Calculated properties

- rhombohedral Mg₄Pd₅Sb₄ (space group R3m): r2SCAN free-carrier plasma frequency 4.72 eV, Fermi-surface rms average of vF 6.82 ×10⁵ m/s, λ × ρ0 15.7 ×10⁻¹⁶ Ω m², lowest plasma frequency ωp 3.46 eV, max. plasma freq. 5.23 eV, ρλ product along the best axis 12.8 ×10⁻¹⁶ Ω m²
- orthorhombic LaAg₂Al₄ (space group Cmmm): r2SCAN free-carrier plasma frequency 5.40 eV, Fermi-surface rms average of vF 7.50 ×10⁵ m/s, λ × ρ0 13.7 ×10⁻¹⁶ Ω m², lowest plasma frequency ωp 3.31 eV, max. plasma freq. 6.43 eV, ρλ product along the best axis 10.0 ×10⁻¹⁶ Ω m²
- tetragonal ordered Sr₀.₅Ca₀.₅IrSi (space group P4mm): r2SCAN free-carrier plasma frequency 3.69 eV, Fermi-surface rms average of vF 4.90 ×10⁵ m/s, λ × ρ0 18.2 ×10⁻¹⁶ Ω m², lowest plasma frequency ωp 3.34 eV, max. plasma freq. 4.31 eV, ρλ product along the best axis 13.7 ×10⁻¹⁶ Ω m²
- tetragonal Mg₂Zn (space group I4/mcm): r2SCAN free-carrier plasma frequency 7.32 eV, Fermi-surface rms average of vF 10.3 ×10⁵ m/s, λ × ρ0 10.0 ×10⁻¹⁶ Ω m², lowest plasma frequency ωp 7.06 eV, max. plasma freq. 7.46 eV, ρλ product along the best axis 9.60 ×10⁻¹⁶ Ω m²
- rhombohedral LaNiPdAl (space group R3m): r2SCAN free-carrier plasma frequency 4.79 eV, Fermi-surface rms average of vF 5.44 ×10⁵ m/s, λ × ρ0 13.0 ×10⁻¹⁶ Ω m², lowest plasma frequency ωp 3.53 eV, max. plasma freq. 5.31 eV, ρλ product along the best axis 11.1 ×10⁻¹⁶ Ω m²
- monoclinic ordered Hf₀.₅Zr₁.₅S₃ (space group C2/m): r2SCAN free-carrier plasma frequency 3.85 eV, Fermi-surface rms average of vF 5.10 ×10⁵ m/s, λ × ρ0 17.9 ×10⁻¹⁶ Ω m², lowest plasma frequency ωp 3.03 eV, max. plasma freq. 4.30 eV, ρλ product along the best axis 15.0 ×10⁻¹⁶ Ω m²
- orthorhombic La₃AgN (space group Cmcm): r²SCAN+rVV10 free-carrier plasma frequency 2.73 eV, Fermi-surface rms average of vF 2.87 ×10⁵ m/s, λ × ρ0 20.1 ×10⁻¹⁶ Ω m², lowest plasma frequency ωp 2.28 eV, max. plasma freq. 2.97 eV, ρλ product along the best axis 17.5 ×10⁻¹⁶ Ω m²
- rhombohedral ordered Hf₀.₅Zr₀.₅Ge (space group R3̄m): r2SCAN free-carrier plasma frequency 2.88 eV, Fermi-surface rms average of vF 5.50 ×10⁵ m/s, λ × ρ0 35.3 ×10⁻¹⁶ Ω m², lowest plasma frequency ωp 2.86 eV, max. plasma freq. 2.92 eV, ρλ product along the best axis 34.2 ×10⁻¹⁶ Ω m²
- rhombohedral SnAsTe₃ (space group R3m): r²SCAN+rVV10 free-carrier plasma frequency 3.34 eV, Fermi-surface rms average of vF 5.39 ×10⁵ m/s, λ × ρ0 25.0 ×10⁻¹⁶ Ω m², lowest plasma frequency ωp 3.16 eV, max. plasma freq. 3.43 eV, ρλ product along the best axis 24.3 ×10⁻¹⁶ Ω m²
- Sr3Mn2IrO9 (space group P-3m1): r²SCAN+U free-carrier plasma frequency 1.79 eV, Fermi-surface rms average of vF 2.20 ×10⁵ m/s, λ × ρ0 40.4 ×10⁻¹⁶ Ω m², lowest plasma frequency ωp 1.37 eV, max. plasma freq. 1.97 eV, ρλ product along the best axis 33.2 ×10⁻¹⁶ Ω m²
- La2Zn2In3 (space group Cmcm): r2SCAN free-carrier plasma frequency 2.42 eV, Fermi-surface rms average of vF 4.56 ×10⁵ m/s, λ × ρ0 40.5 ×10⁻¹⁶ Ω m², lowest plasma frequency ωp 1.71 eV, max. plasma freq. 3.30 eV, ρλ product along the best axis 21.9 ×10⁻¹⁶ Ω m²
- triclinic AgAu₄Zn₇ (space group P1̄): r2SCAN free-carrier plasma frequency 6.25 eV, Fermi-surface rms average of vF 10.3 ×10⁵ m/s, λ × ρ0 13.8 ×10⁻¹⁶ Ω m², lowest plasma frequency ωp 5.40 eV, max. plasma freq. 6.86 eV, ρλ product along the best axis 11.9 ×10⁻¹⁶ Ω m²